Simulation summary

Q: What does rVV10 give for W₂NbS₃Se₃ (space group Cm)?
A: The volume of the conventional unit cell (Z = 2) is 366.3 Å³ and the volume per atom is 20.35 Å³.

Q: What does DFT-PBEsol give for MnFePtCo (space group Imm2)?
A: The volume of the conventional unit cell is 94.84 Å³ and the number of atoms in the cell is 8.

Task: estimate the revPBE result for cubic titanium(II) hydride.
Answer: volume of the conventional unit cell 87.84 Å³, number of atoms in the cell 12 and volume per atom 7.320 Å³

Task: estimate the HISS result for LaIr₂B₂ (space group Fddd).
Answer: volume of the conventional unit cell (Z = 8) 602.1 Å³